Computed values

* CsKSiH6 [F-43m]: MS-B86bl mean electron mass 0.47 m_e